Calculated properties

r²SCAN gives Au$_{2}$Ca$_{3}$In$_{9}$ in Immm a calculated band gap in the presence of spin-orbit coupling of 0.00 eV.
r2SCAN+rVV10 predicts that SbSc$_{4}$Te$_{4}$ in C2/m has a calculated band gap in the presence of spin-orbit coupling of 0.00 eV.
r2SCAN+rVV10 gives Ac$_{4}$Bi$_{2}$N$_{2}$S in C2/m a calculated band gap in the presence of spin-orbit coupling of 0.00 eV.
r²SCAN gives Au$_{3}$Sr$_{2}$Zn$_{5}$ in Ibam a calculated band gap in the presence of spin-orbit coupling of 0.00 eV.
HSE06 gives a statistically disordered mixed crystal of Sc$_{0.5}$Y$_{0.5}$VO$_{4}$ in I4$_{1}$/a a calculated band gap in the presence of spin-orbit coupling of 4.15 eV and a calculated bowing parameter b of the energy gap of 0.16 eV.
r2SCAN+rVV10 gives Br$_{6}$Cs$_{2}$HgTe in Fm$\bar{3}$m a calculated band gap in the presence of spin-orbit coupling of 0.00 eV.
r²SCAN predicts that GePdTa in Pnma has a calculated band gap in the presence of spin-orbit coupling of 0.00 eV.
r2SCAN+rVV10 gives As$_{2}$BaHf in P6$_{3}$/mmc a calculated band gap in the presence of spin-orbit coupling of 0.00 eV.